MACE-MPA-0 (machine-learned potential) run on BaAl2SnO6 (barium aluminum tin oxide) [P4/mmm] finished: cell volume V (Z = 1) = 113.4 Å³
r2SCAN run on Sc4AsN3 [Cm] finished: cell volume V (Z = 2) = 274.4 Å³, volume per atom = 17.15 Å³
r2SCAN run on Ga2H3P3O9 [P63/m] finished: cell volume V = 396.1 Å³, number of formula units Z = 2, volume per atom = 11.65 Å³
r2SCAN run on Ca3Au2Ga9 intermetallic [Immm] finished: cell volume V (Z = 2) = 535.6 Å³
r2SCAN run on BaCuO2 (barium copper oxide) [Cmcm] finished: cell volume V (Z = 4) = 263.5 Å³, volume per atom = 16.47 Å³
r2SCAN run on LaZr35 intermetallic [P6/mmm] finished: cell volume V (Z = 1) = 844.6 Å³
PET-MAD-S 1.6 (machine-learned potential) run on Pd2Pt2GeSi3 [Pm] finished: cell volume V = 122.2 Å³, number of formula units Z = 1
PBE run on Sc2GaAl3N6 [P-1] finished: cell volume V = 235.6 Å³, number of atoms in the cell = 24
r2SCAN run on Ra5CmO6 [C2/m] finished: cell volume V = 521.8 Å³, number of atoms in the cell = 24, volume per atom = 21.74 Å³
r2SCAN run on Ca2CN2Cl2 [C2/m] finished: cell volume V = 255.8 Å³, number of formula units Z = 2
PBE run on Li2BiNbO6 (lithium bismuth niobium oxide) [R3] finished: cell volume V (hexagonal axes, Z = 3) = 342.2 Å³
r²SCAN+rVV10 run on GaNCl [C2/m] (remark: doubtful) finished: cell volume V = 306.8 Å³, number of atoms in the cell = 12